Calculated properties

At the r²SCAN level, Y2RuF2 in I4/mmm, #139 shows an electronic density of states at the Fermi level N(E$_F$) of 0.21 per eV per atom.

According to r²SCAN, ZrPt$_5$Zn$_4$ in No. 123 has a width of the photon-energy range with hyperbolic dispersion of 0.00 eV and a mean interband ε″ (800–2500 nm) of 31.

At the r²SCAN level, Fr2RaAm2O7 in I4/mmm shows a hole effective mass in the ab plane of 3.3 m_0.

At the optPBE-vdW level, RbAuICl in R3m (remark: doubtful: it relaxed to a cell whose proportions differ from the given one's by over 8%) shows an electron band mass of 0.57 m_0.

According to the study of a defect (r2SCAN+rVV10, along one configuration coordinate), a substitutional beryllium impurity at the carbon site in CO$_2$ in No. 205 (remark: relaxed again to a volume 8% smaller than its try's) has a full width at half maximum of the defect emission at 300 K of 0.91 eV and a Huang–Rhys parameter S of the defect center of 9.5.

According to r2SCAN+rVV10, C$_{13}$H$_{10}$F$_3$N$_3$O$_2$ in No. 2 has a hull distance of 330 meV/atom, an atomization energy per atom of 5.04 eV per atom and a mass per unit volume of 1.67 g/cm³.

According to rVV10, a substitutional strontium impurity at the indium site (3-fold site) in In$_3$Se$_4$ in No. 166 (1 of 12 replaced) (remark: doubtful) has a N(E) within ~0.4 eV of E$_F$ of 0.212 states/eV per atom.

According to r²SCAN, BaCa2Y6O12 in P-6 has a hole effective mass in the ab plane of 5.6 m_0 and a m$_h$* (∥ c) of 7.0 m_0.

According to LDA, LiO$_2$Br in No. 138 (ε$_{biax}$ = -1.2% in the (001) plane) (remark: doubtful: it relaxed to a cell whose proportions differ from the given one's by over 8%) has a strain energy of 0.891 meV/atom and a half-trace of the in-plane stress tensor (compression negative) of -1.028 GPa.

According to r2SCAN+rVV10, Sr$_3$Pa$_2$PuAs$_6$ in No. 12 has a magnetic moment at the Pa site of 0.37 μ_B and a magnetic moment at the Pu site of 4.85 μ_B.

According to r²SCAN, tetragonal BaWO$_4$ (ε$_{biax}$ = +1% in the (100) plane) has an average volume per atom of 17.0 Å3/atom.

At the r²SCAN level, KIrTe$_2$ in No. 164 shows a K$_0$ of 51 GPa.

At the r²SCAN level, Na$_2$Li$_2$TcO$_4$ in No. 12 shows a per-atom electron population of the occupied Tc(4d) states of 4.8, a centre of gravity of the occupied Tc 4d states with respect to the top of the valence band of -3.41 eV, a per-atom electron population of the occupied O(2p) states of 5.2 and a centre of gravity of the occupied O 2p states with respect to the top of the valence band of -3.36 eV.

At the DD-RSH-CAM level, a substitutional potassium impurity at the barium site in high-temperature BaSiO$_3$ (remark: further charges may be stable) shows a zero-phonon energy for electron capture at a centre of charge 0 of 6.32 eV, a Franck–Condon shift for electron capture at charge 0 of 1.71 eV, a ⟨ħω⟩ (e⁻ capture, initial q = 0) of 76 meV, a classical ΔE$_b$ for nonradiative electron capture at charge 0 of 3.11 eV, a peak emission energy E$_{em}$ for electron capture at charge 0 (if radiative) of 4.61 eV and a FWHM at 300 K of the luminescence from electron capture by a centre of charge 0 of 0.89 eV.

At the r2SCAN+rVV10 level, Ge$_2$P$_2$S$_6$ in No. 7 shows an electron band mass of 0.84 m_0.

At the r²SCAN level, MgAu$_4$Zn$_2$ in No. 139 shows a per-atom electron population of the occupied Au(5d) states of 9.8, a gold 5d band centre (filled states only, Fermi level at zero) of -4.82 eV, a per-atom electron population of the occupied Zn(3d) states of 10 and a zinc 3d band centre (filled states only, Fermi level at zero) of -7.75 eV.

At the GGA-PBEsol level, Cs$_3$NaS in No. 221 shows a formation enthalpy of -0.56 eV per atom.

According to LDA, MgNbZnNi in No. 216 has an average volume per atom of 14.3 Å3/atom.

According to r²SCAN, LaYMn$_2$Si$_4$ in No. 6 has a principal component of the electric field gradient at the lanthanum site of 4.37 ×10²¹ V/m², a lanthanum electric field gradient (EFG) asymmetry parameter of 0.97, a modulus of the lanthanum nuclear quadrupole coupling e²Qq/h of 21.8 MHz, a highest La NQR frequency of 4.19 MHz, a principal component of the electric field gradient at the yttrium site of 2.44 ×10²¹ V/m² and an yttrium electric field gradient (EFG) asymmetry parameter of 0.28.

According to r²SCAN, Dy$_2$HfS$_5$ in No. 62 has a bulk-to-shear modulus ratio of 1.84, a compressional wave velocity of 4.86 km s⁻¹, a transverse sound velocity of 2.73 km s⁻¹, an average speed of sound of 3.04 km s⁻¹, a Debye temperature of 332 K and a lower limit of lattice thermal conductivity of 0.78 W/m·K.

At the r²SCAN level, Ce$_3$ONSe$_2$ in No. 12 shows a mean net atomic charge of Ce from Bader analysis of 1.88 e, a mean net atomic charge of O from Bader analysis of -1.35 e, a mean net atomic charge of N from Bader analysis of -1.65 e and a mean net atomic charge of Se from Bader analysis of -1.31 e.

According to r2SCAN+rVV10, the (010) face of Ta$_3$C in No. 71 has a surface energy of 2.87 J/m^2.

According to r²SCAN, V2AlC MAX phase in P63/mmc (at 300 K) has a median phonon group velocity (heat-carrying modes, κ$_{max}$ direction) of 2.5 km s⁻¹ and a median relaxation time τ of the heat carriers in the direction of maximum thermal conductivity of 24 ps.

At the HSE06 level, ZnGaON in No. 26 shows a calculated smallest direct gap of 1.82 eV and a calculated E$_g$ (with SOC) of 1.79 eV.

At the r2SCAN shifted to the HSE06 gap level, SrCaSiO4 in P21/m shows a photon energy at which the direct absorption coefficient reaches 1 μm⁻¹ of 6.46 eV, a calculated offset of the absorption onset above the band gap of 0.13 eV, a photon energy at which the direct absorption coefficient reaches 10 μm⁻¹ of 7.60 eV, a direct absorption coefficient at 589 nm of 0.00 per μm and an ideal solar conversion efficiency of a 0.5 micron thick PV cell without phonon-assisted absorption of 0.0 %.

According to HSE06+D3, an atomically thin sheet of HfSe$_3$ in No. 11 (3-layer-thick film) has a surface ionization potential of 5.78 eV.

At the r2SCAN with HSE06 band edges level, an oxygen interstitial in P$_4$ON$_6$ in No. 58 shows a zero-phonon energy for electron capture at a centre of charge 0 of 3.69 eV and a classical ΔE$_b$ for nonradiative electron capture at charge 0 of 0.00 eV.

At the r²SCAN level, Ti$_2$Pd$_2$InBi in No. 122 shows a per-atom electron population of the occupied Ti(3d) states of 2.7, a centre of gravity of the occupied Ti 3d states with respect to the top of the valence band of -1.50 eV, a per-atom electron population of the occupied Pd(4d) states of 9.2, a centre of gravity of the occupied Pd 4d states with respect to the top of the valence band of -3.89 eV, a per-atom electron population of the occupied In(5s) states of 1.2 and a centre of gravity of the occupied In 5s states with respect to the top of the valence band of -5.73 eV.

According to r2SCAN+rVV10 with HSE06 band edges, a film of V$_2$AlC(10$\bar{1}$0) on SrSe(100) (remark: this method failed a lab check: a barrier's change between two metals on one substrate) has an electron barrier height of 0.84 eV and a hole barrier height of 2.10 eV.

At the r²SCAN level, La$_{47}$Ni$_{15}$CuC in No. 8 (remark: the magnetic order is undecided) shows a magnetic moment of 0.01 Bohr magnetons per atom.

At the r²SCAN level, SrReH9 in P63/mmc shows a modulus of the rhenium nuclear quadrupole coupling e²Qq/h of 219 MHz and a highest Re NQR frequency of 65.8 MHz.

At the HSE06+SOC level, negative charge carriers (e⁻) in CaYBiSe$_4$ in No. 10 shows a Seebeck coefficient (1e+18 cm⁻³ doping, 300 K) of -483 μV/K, a Seebeck coefficient (1e+19 cm⁻³ doping, 300 K) of -289 μV/K, a Seebeck coefficient (1e+20 cm⁻³ doping, 300 K) of -117 μV/K and a Seebeck coefficient (1e+21 cm⁻³ doping, 300 K) of -31 μV/K.